First-principles data

According to r²SCAN+rVV10 and r²SCAN, tungsten sulfoselenide in P6̄m2, hexagonal has a conduction-band Fröhlich electron–phonon coupling constant of 0.011, an electron polaron binding energy Ep of 0.35 meV, an electron effective mass including polaronic renormalisation of 0.44 m_e, a hole–LO-phonon Fröhlich coupling αh of 0.011, a binding energy of the hole polaron of 0.37 meV and a hole polaron effective mass of 0.73 m_e.
According to r²SCAN, CsK2Ho(PO4)2 in P-3m1 has a conduction-band Fröhlich electron–phonon coupling constant of 3.14, an electron polaron binding energy Ep of 156 meV, an electron effective mass including polaronic renormalisation of 0.92 m_e and a mean longitudinal optical phonon energy of 47 meV.
According to r²SCAN, LiHgPO₄ in P4̄2₁m, tetragonal has a conduction-band Fröhlich electron–phonon coupling constant of 2.19, an electron polaron binding energy Ep of 109 meV, an electron effective mass including polaronic renormalisation of 0.64 m_e, a hole–LO-phonon Fröhlich coupling αh of 5.35, a binding energy of the hole polaron of 279 meV and a mean longitudinal optical phonon energy of 48 meV.
At the r²SCAN level, Ba₂(BO₃)Br in P3̄m1, trigonal shows a conduction-band Fröhlich electron–phonon coupling constant of 3.01, an electron polaron binding energy Ep of 120 meV, an electron effective mass including polaronic renormalisation of 0.98 m_e, a hole–LO-phonon Fröhlich coupling αh of 6.68 and a mean longitudinal optical phonon energy of 39 meV.
At the r²SCAN level, Ba₆SrZr(BO₃)₆ in R3̄, rhombohedral shows a conduction-band Fröhlich electron–phonon coupling constant of 8.40 and a mean longitudinal optical phonon energy of 50 meV.
At the r²SCAN level, Na₅Dy₄Si₄O₁₆F in I4̄, tetragonal shows a conduction-band Fröhlich electron–phonon coupling constant of 2.84, an electron polaron binding energy Ep of 167 meV, an electron effective mass including polaronic renormalisation of 0.90 m_e, a hole–LO-phonon Fröhlich coupling αh of 10.6 and a mean longitudinal optical phonon energy of 57 meV.
According to r²SCAN, cesium bromate in R3m, rhombohedral has a conduction-band Fröhlich electron–phonon coupling constant of 4.78, an electron polaron binding energy Ep of 129 meV, an electron effective mass including polaronic renormalisation of 3.7 m_e, a hole–LO-phonon Fröhlich coupling αh of 7.36 and a mean longitudinal optical phonon energy of 25 meV.
At the r²SCAN level, Bi₄Nb₂O₁₁ in P1̄, triclinic shows a conduction-band Fröhlich electron–phonon coupling constant of 3.54, an electron polaron binding energy Ep of 231 meV, a hole–LO-phonon Fröhlich coupling αh of 6.00 and a mean longitudinal optical phonon energy of 64 meV.
At the r²SCAN level, YAgF₄ in P4/mmm, tetragonal shows a conduction-band Fröhlich electron–phonon coupling constant of 3.48, an electron polaron binding energy Ep of 179 meV, an electron effective mass including polaronic renormalisation of 1.2 m_e and a mean longitudinal optical phonon energy of 49 meV.
At the r²SCAN level, BiGaO3 in Cm shows a conduction-band Fröhlich electron–phonon coupling constant of 1.68, an electron polaron binding energy Ep of 93 meV, an electron effective mass including polaronic renormalisation of 0.53 m_e, a hole–LO-phonon Fröhlich coupling αh of 2.89, a binding energy of the hole polaron of 162 meV and a hole polaron effective mass of 2.2 m_e.
At the r²SCAN level, Ba2Zn2O2TeSe in P3m1 shows a conduction-band Fröhlich electron–phonon coupling constant of 1.17, an electron polaron binding energy Ep of 38 meV, an electron effective mass including polaronic renormalisation of 0.31 m_e, a hole–LO-phonon Fröhlich coupling αh of 2.07 and a binding energy of the hole polaron of 69 meV.
At the r²SCAN+rVV10 and r²SCAN level, Sr₃AsP in P2₁/c, monoclinic shows a conduction-band Fröhlich electron–phonon coupling constant of 0.805, an electron polaron binding energy Ep of 21 meV, an electron effective mass including polaronic renormalisation of 0.27 m_e and a mean longitudinal optical phonon energy of 26 meV.